Computed values

formula & space group & system & observed & method & remark & result \\
\hline
tetragonal Ni$_{9}$ZnBi$_{2}$ & P4/mmm & on the lattice of Ni9ZnSb2 & - & r2SCAN meta-GGA & - & density of states within about 0.4 eV of the Fermi energy 0.568 states/eV per atom; spin polarization near the Fermi level -18.86 %; modulus of rigidity (Hill average) 83.97 GPa; isotropic Young's modulus in the Voigt–Reuss–Hill (VRH) scheme 223.2 GPa; elastic stiffness c11 315.5 GPa; elastic stiffness c12 165.3 GPa \\
Zr4Rh4In3Ga & Imm2 & - & - & MVS & - & density of states within about 0.4 eV of the Fermi energy 0.707 states/eV per atom \\
trigonal ZrTaBSn & P3m1 & on the lattice of ZrTaCSn & - & OFR2 & - & density of states within about 0.4 eV of the Fermi energy 0.380 states/eV per atom \\
Zr2TaMoC4 & P1 & Sc substituting for Ta, 1 in 4 & - & r2SCAN+SOC & - & density of states within about 0.4 eV of the Fermi energy 0.343 states/eV per atom \\
cubic Nb$_{3}$Ir & Pm$\bar{3}$n & - & - & SCAN & - & density of states within about 0.4 eV of the Fermi energy 0.676 states/eV per atom \\
TiCo2P2 & P-3m1 & - & - & r2SCAN meta-GGA & doubtful: the average over energy may be far from the value at the Fermi level itself, and can even change the other way & density of states within about 0.4 eV of the Fermi energy 0.683 states/eV per atom \\
orthorhombic Ti$_{10}$Ge$_{3}$Si$_{3}$ & Amm2 & - & - & r2SCAN+SOC & - & density of states within about 0.4 eV of the Fermi energy 0.651 states/eV per atom \\
NbW3S4Te4 & Pm & - & - & GGA-PBEsol & - & density of states within about 0.4 eV of the Fermi energy 0.412 states/eV per atom \\
D019 Ti$_{3}$In & P6$_{3}$/mmc & Sn$_{\mathrm{Ti}}$, 1 in 18 & - & HSE06 hybrid DFT & - & density of states within about 0.4 eV of the Fermi energy 0.661 states/eV per atom \\
NbV3Ni8 & Immm & -0.5% biaxial strain in the (001) plane & - & HSE06 hybrid DFT & - & density of states within about 0.4 eV of the Fermi energy 0.362 states/eV per atom; energy relative to the unstrained structure 0.847 meV atom⁻¹; mean in-plane normal stress in the tension-positive convention -2.413 GPa \\
orthorhombic Hf$_{4}$Sn$_{2}$Bi$_{3}$Sb$_{3}$ & Fmm2 & - & - & AM05 & - & density of states within about 0.4 eV of the Fermi energy 0.386 states/eV per atom; mixing energy relative to Hf$_{2}$SnSb$_{3}$ and Hf$_{2}$SnBi$_{3}$ in the P$\bar{4}$m2 structure 32.90 meV atom⁻¹ \\
HfCu4Zn & F-43m & - & - & PBEsol+SOC & - & density of states within about 0.4 eV of the Fermi energy 0.281 states/eV per atom \\
monoclinic HfVS$_{2}$Se$_{2}$ & P2/m & - & - & DFT-LDA & - & density of states within about 0.4 eV of the Fermi energy 0.561 states/eV per atom; spin polarization near the Fermi level 66.18 %; maximum local spin moment 1.169 μB \\
monoclinic CoNi$_{2}$Cu$_{5}$ & Pm & - & - & HISS & doubtful: the cells may be in different spin or electronic states, so their differences needn't come from the stated change & density of states within about 0.4 eV of the Fermi energy 0.226 states/eV per atom; spin polarization near the Fermi level -11.98 %; maximum local spin moment 2.241 μB \\
monoclinic BaAgNiAl$_{5}$ & C2/m & - & - & r2SCAN meta-GGA & - & density of states within about 0.4 eV of the Fermi energy 0.300 states/eV per atom; relative energy E$_{rel}$ (reference: Imm2 ordering) -11.63 meV atom⁻¹ \\
monoclinic Co$_{2}$AlSiGe & Cm & - & - & GGA-PBEsol & - & density of states within about 0.4 eV of the Fermi energy 0.368 states/eV per atom; mixing energy relative to Co$_{2}$AlSi$_{2}$ and Co$_{2}$AlGe$_{2}$ in the P$\bar{3}$m1 structure 14.24 meV atom⁻¹ \\
monoclinic FeCoPd$_{4}$Pt$_{10}$ & C2/m & - & - & r2SCAN meta-GGA & - & density of states within about 0.4 eV of the Fermi energy 0.897 states/eV per atom; spin polarization near the Fermi level -9.17 %; maximum local spin moment 3.522 μB \\
orthorhombic ZrSnTe$_{10}$ & Amm2 & - & - & MS-B86bl & - & density of states within about 0.4 eV of the Fermi energy 0.373 states/eV per atom \\
CaLa2Ni4Ga2 & C2/m & Mn substituting for Ni (4-fold site), 1 in 12 & - & GGA-PBEsol & - & density of states within about 0.4 eV of the Fermi energy 0.689 states/eV per atom; spin polarization near the Fermi level -5.07 %; M$_{tot}$ per cell 3.007 μB; maximum local spin moment 2.918 μB \\
Ta8BiS15 & R3m & - & - & r2SCAN+D3(BJ) & - & density of states within about 0.4 eV of the Fermi energy 0.464 states/eV per atom \\
tetragonal TiNi$_{12}$Sb$_{3}$ & P4/mmm & Au$_{\mathrm{Ni}}$ (site 2 of 5), 4.17% Au & - & DFT-LDA & - & density of states within about 0.4 eV of the Fermi energy 0.712 states/eV per atom \\
Sc2HfZr3Zn6 & I4mm & +2% biaxial strain in the (001) plane & - & GGA-PBEsol & - & density of states within about 0.4 eV of the Fermi energy 0.729 states/eV per atom; energy relative to the unstrained structure 3.083 meV atom⁻¹; mean in-plane normal stress in the tension-positive convention 1.532 GPa \\
rhombohedral TiMo$_{5}$Al$_{2}$ & R$\bar{3}$m & Va$_{\mathrm{Mo}}^{0}$ (next to 4 Al, 9 Mo and 1 Ti), 32-atom cell & - & SOGGA11 & - & density of states within about 0.4 eV of the Fermi energy 0.836 states/eV per atom \\
tetragonal manganese copper nitride (Mn$_{3}$CuN) & P$\bar{4}$m2 & - & Mn3CuN (tetragonal, P4/mmm): ordered moment = 1.12 μB (for Mn, Mn III site, approximate) & GGA-PBEsol & - & density of states within about 0.4 eV of the Fermi energy 0.844 states/eV per atom; highest Γ-point phonon frequency of the simulation cell 761.6 cm⁻¹; maximum local spin moment 2.223 μB \\
tetragonal Co$_{2}$HfSi$_{2}$ & I4/mmm & Nb$_{\mathrm{Si}}$, 1 in 10 & - & HSE06 hybrid DFT & - & density of states within about 0.4 eV of the Fermi energy 0.346 states/eV per atom \\
monoclinic MnPtCo$_{2}$Ni$_{4}$B$_{8}$ & Cm & - & - & DFT-LDA & - & density of states within about 0.4 eV of the Fermi energy 0.420 states/eV per atom \\
tetragonal TiVAl$_{2}$ & P4/mmm & - & - & rev-vdW-DF2 & - & density of states within about 0.4 eV of the Fermi energy 0.795 states/eV per atom \\
tetragonal BaIrSnGe & P4/nmm & - & - & GGA-PBEsol & - & density of states within about 0.4 eV of the Fermi energy 0.437 states/eV per atom \\
PdMn & P4/mmm & - & PdMn (CuAuI type, P4/mmm): ordered moment = 4.4 μB (for Mn, 298 K, neutron diffraction) & HSE06 hybrid DFT & doubtful: it relaxed to a cell whose proportions differ from the given one's by over 8% & density of states within about 0.4 eV of the Fermi energy 0.242 states/eV per atom; modulus of rigidity (Hill average) 53.45 GPa; isotropic Young's modulus in the Voigt–Reuss–Hill (VRH) scheme 139.9 GPa; maximum local spin moment 4.515 μB; Poisson's ratio (Voigt–Reuss–Hill average) 0.308; polycrystalline P-wave velocity 4.721 km/s \\
CaCu3Ir4O12 & Im-3 & - & - & HSE06 hybrid DFT & - & density of states within about 0.4 eV of the Fermi energy 0.330 states/eV per atom \\
Al5InAs6 & P-31m & - & - & HSE06 hybrid DFT & - & density of states within about 0.4 eV of the Fermi energy 0.246 states/eV per atom \\
Ba4Rh2AgAuN2 & P4/mmm & P4/mmm order with 0% unlike pairs & - & r2SCAN meta-GGA & - & density of states within about 0.4 eV of the Fermi energy 0.397 states/eV per atom; relative energy E$_{rel}$ (reference: I4/mmm ordering) -1.316 meV atom⁻¹ \\